We ran DD-RSH-CAM with spin-orbit coupling on triclinic BiTaO4 and found that its calculated bandgap difference (lowest direct − fundamental, DD-RSH-CAM) is 0.01 eV.
We ran DD-RSH-CAM with spin-orbit coupling on Tl3AsSe4 [Pnma, orthorhombic] and found that its calculated bandgap difference (lowest direct − fundamental, DD-RSH-CAM) is 0.08 eV.
When KSnO2 [P-1, triclinic] is calculated with DD-RSH-CAM with spin-orbit coupling, the calculated bandgap difference (lowest direct − fundamental, DD-RSH-CAM) is 0.07 eV.
We ran DD-RSH-CAM with spin-orbit coupling on CsAlO2 [Fd-3m, cubic] and found that its calculated bandgap difference (lowest direct − fundamental, DD-RSH-CAM) is 0.00 eV.